Calculations on Cu4AgPt2Ni (No. 25) with DFT (PBEsol) yield a unit cell volume (Z = 1) of 103.3 Å³ and a volume per atom of 12.92 Å³.